{"formula": "monoclinic TiNbVO₆", "sg": "C2/m", "xc": "r2SCAN", "volume of the conventional unit cell [Å³]": 894.2, "number of atoms in the cell": 72}